Calculated properties

We ran r2SCAN on monoclinic Ca3Ag4Si2 (space group C2/m, #12) and found that its ΔE_hull is 74 meV/atom, its cohesive energy (E_coh) is 3.32 eV per atom, its electronic DOS g(E_F) is 0.52 per eV per atom, its bare electronic specific heat coefficient γ is 10.98 mJ/(mol K²) and its theoretical density is 4.97 g/cm3.
When tetragonal Cs3Au2Br7 (space group I4/mmm, #139) is calculated with r²SCAN+rVV10, the ΔE_hull is 36 meV/atom, the cohesive energy (E_coh) is 2.86 eV per atom, the electronic DOS g(E_F) is 0.13 per eV per atom, the bare electronic specific heat coefficient γ is 3.6 mJ/(mol K²), the theoretical density is 5.52 g/cm3 and the heat of formation with spin-orbit effects included is -1.157 eV per atom.
We ran r²SCAN+rVV10 on rhombohedral Cs4NaCe3Te8 (space group R-3m, #166) and found that its ΔE_hull is 60 meV/atom, its cohesive energy (E_coh) is 3.78 eV per atom, its electronic DOS g(E_F) is 0.70 per eV per atom, its bare electronic specific heat coefficient γ is 26.4 mJ/(mol K²), its theoretical density is 5.07 g/cm3 and its heat of formation with spin-orbit effects included is -1.450 eV per atom.
When tetragonal BaIrPtGa2 (space group P4/nmm, #129) is calculated with r2SCAN, the ΔE_hull is 54 meV/atom, the cohesive energy (E_coh) is 4.83 eV per atom, the electronic DOS g(E_F) is 0.44 per eV per atom, the bare electronic specific heat coefficient γ is 5.25 mJ/(mol K²), the theoretical density is 10.73 g/cm3 and the heat of formation with spin-orbit effects included is -0.706 eV per atom.
When orthorhombic ZnInGa6 (space group Pmm2, #25) is calculated with r2SCAN, the ΔE_hull is 104 meV/atom, the cohesive energy (E_coh) is 2.51 eV per atom, the electronic DOS g(E_F) is 0.34 per eV per atom, the bare electronic specific heat coefficient γ is 6.40 mJ/(mol K²) and the theoretical density is 5.98 g/cm3.
When orthorhombic V5Si (space group Cmmm, #65) is calculated with r2SCAN, the ΔE_hull is 103 meV/atom, the cohesive energy (E_coh) is 4.92 eV per atom, the electronic DOS g(E_F) is 0.91 per eV per atom, the bare electronic specific heat coefficient γ is 12.84 mJ/(mol K²) and the theoretical density is 6.00 g/cm3.
When Sc2HfRh3Ge3 (space group Amm2) is calculated with r2SCAN, the ΔE_hull is 0.0 meV/atom, the cohesive energy (E_coh) is 5.73 eV per atom, the electronic DOS g(E_F) is 0.47 per eV per atom, the bare electronic specific heat coefficient γ is 9.99 mJ/(mol K²), the theoretical density is 8.97 g/cm3 and the heat of formation with spin-orbit effects included is -1.016 eV per atom.
When hexagonal Pd5AgGa3 (space group P63/mcm, #193) is calculated with r2SCAN, the ΔE_hull is 57 meV/atom, the cohesive energy (E_coh) is 4.06 eV per atom, the electronic DOS g(E_F) is 0.34 per eV per atom, the bare electronic specific heat coefficient γ is 7.11 mJ/(mol K²) and the theoretical density is 10.48 g/cm3.